Within r2SCAN meta-GGA, A15 Mo₃Sn is found to have a resistivity at 300 K of 18.0 μΩ cm.